Simulation summary

MgZnO₂(010) slab (space group No. 26), 5.6 Å film
functional: rigid-ion Morse (force field)
surface energy per unit area: 1.21 J/m^2

Cs2MgBe2S4 (space group C2/m)
functional: r2SCAN
b-axis hole effective mass: 0.44 mₑ
effective mass of holes at 5° to the c-axis: 6.8 mₑ
hole mass 5° off the bc-plane normal: 36 mₑ